Compound, Space group, Functional, Remark, Result
melt-quenched amorphous Se0.93As0.07, -, r2SCAN+rVV10, a learned potential made the glass, mass density (ρ) 4.190 g/cm^3; modulus of elasticity 11.632 GPa; average coordination number Z 2.076; average nearest-neighbor bond length 2.369 Å; energy of formation ΔEf 0.070 eV atom⁻¹
CaFeOSe, #36, DFT (r2SCAN), -, "largest phonon frequency in the Brillouin zone 612 cm-1; ωLO,max at Γ 612 cm-1; average phonon frequency 229 cm-1; Debye temperature θD from the average phonon frequency 439 K; widest gap in the phonon density of states 49 cm-1; ZPVE 42.5 meV/atom"